AgC5N6H3 (P21/c), +2.4% uniaxial strain along [001], other dimensions held | DD-r²SCANH | calculated band gap 4.2 eV
Ca2CoO4 (Immm) | HSE06 | calculated band gap 0.7 eV